SrPo (Fm-3m, No. 225) (temperature: 300) was studied in Boltzmann equation in PET-MAD, on a structure that the potential relaxed and DFT didn't, where its average lattice thermal conductivity at 300 K from the Boltzmann transport equation with a machine-learned potential equals 6.02 W m⁻¹ K⁻¹, its lattice thermal conductivity (LTC) along the highest-LTC direction, MLFF-based BTE, 300 K equals 6.02 W m⁻¹ K⁻¹, its phonon thermal conductivity κ_ph in the direction where it is lowest, from the Boltzmann equation with an ML potential at 300 K equals 6.02 W m⁻¹ K⁻¹, its anisotropy factor κ_lat(max)/κ_lat(min) at T = 300 K from the BTE with MLIP force constants equals 1.00, its mean lattice contribution to the thermal conductivity at 300 K with all elements monoisotopic (Boltzmann equation, machine-learnt potential) equals 6.02 W m⁻¹ K⁻¹ and its mode-averaged relative phonon linewidth ⟨Γ/ω⟩ (MLFF + BTE, 300 K) equals 1.60 %.